When VRh₂Zn [Fm3̄m] is calculated with r²SCAN, the optical reflectivity R at 450 nm is 62 %, the optical reflectivity R at 550 nm is 55 %, the optical reflectivity R at 633 nm is 54 % and the optical reflectivity R at 650 nm is 54 %.
When Mg₅Pt₆Ag [Immm] is calculated with r²SCAN, the volume-normalized absorption cross section of a small nanosphere in water (400–700 nm) is 20 μm²/μm³ and the volume-normalized absorption cross section of a small nanosphere in water (700–1350 nm) is 5.8 μm²/μm³.